At the r2SCAN meta-GGA level, tetragonal SrNiRhAs2 (No. 119) shows a width of hyperbolic range of 0.00 eV and a mean interband ε2 from 800 to 2500 nm of 24.

At the r2SCAN meta-GGA level, tetragonal CaZn6Al (No. 123) shows a width of hyperbolic range of 0.00 eV and a mean interband ε2 from 800 to 2500 nm of 43.

According to r2SCAN meta-GGA, hexagonal ThHg3 (No. 194) has a width of hyperbolic range of 0.00 eV and a mean interband ε2 from 800 to 2500 nm of 53.